Calculated properties

formula, symmetry, functional, net moment per formula unit [μB]
Ba2Mn3As2O2, "I4/mmm, #139", DFT (r2SCAN), 0.00